| Crystal | Symmetry | System | Theory | Remark | Result |
|---|---|---|---|---|---|
| Al1 Co2 Cu1 | Fm-3m | in the unit cell of Rh$_2$CuAl | DFT-PBEsol | - | lowest zone-center optical phonon frequency (negative if imaginary) 129.4 1/cm |
| Au1 In1 Pd1 Zr1 | F-43m | - | DFT-HSE06 | - | volume per atom 18.5 A^3/atom |
| amorphous Al50Ta30Si20 oxide | - | - | DFT-HSE06 | a learned potential made the glass | calculated energy gap including band tails 5.124 eV |
| Ca1 Nb1 Rh1 | P4/nmm | - | r2SCAN+rVV10 | - | elastic tensor component C$_{11}$ 164 GPa; elastic tensor component C$_{12}$ 38.1 GPa; elastic tensor component C$_{13}$ 36.1 GPa; elastic tensor component C$_{33}$ 121 GPa; elastic tensor component C$_{44}$ 15.1 GPa; elastic tensor component C$_{66}$ 41.8 GPa |
| rhombohedral aluminum carbide | R-3m | C monovacancy, multiplicity 6, Wyckoff letter c, fractional position 0, 0, 0.22 | DD-RSH-CAM | further charges may be stable | charge-state transition level (+2/+1) referenced to the VBM 1.64 eV; charge-state transition level (+2/+1) under the CBM 0.68 eV; charge-state transition level (+1/0) referenced to the VBM 1.92 eV; charge-state transition level (+1/0) under the CBM 0.40 eV |
| NaAgIn2S4 | I-4 | - | r2SCAN+rVV10 | - | S-site V$_{zz}$ -10.0 ×10²¹ V/m²; asymmetry parameter η of the S EFG tensor 0.59; magnitude of the S quadrupole coupling constant 16.8 MHz; S NQR frequency ν$_{NQR}$ (highest line) 8.89 MHz |
| amorphous Al50Ca50 oxide | - | - | DFT-r2SCAN | a learned potential made the glass | static dielectric constant ε$_0$ 10.746 |
| La1 N5 Si3 | P2$_1$2$_1$2$_1$ | (100)-oriented surface, terminated by La (out of La$_2$Si$_6$), with N (out of 3 N), N, 2 N (out of 3 N), N, LaSi$_6$ (out of La$_2$Si$_6$) and N beneath | DFT-r2SCAN | - | specific surface energy 2.13 J/m^2 |